Nb5Pd4Pt (#123) by r2SCAN meta-GGA => formation energy -0.4 eV per atom
BaGa2O3S (#44), mobile electrons by HSE06+SOC => absolute Seebeck coefficient S(T = 600 K) at doping level N = 1e+18 cm⁻³ -450 μV K⁻¹, absolute Seebeck coefficient S(T = 600 K) at doping level N = 1e+19 cm⁻³ -256 μV K⁻¹, absolute Seebeck coefficient S(T = 600 K) at doping level N = 1e+20 cm⁻³ -96 μV K⁻¹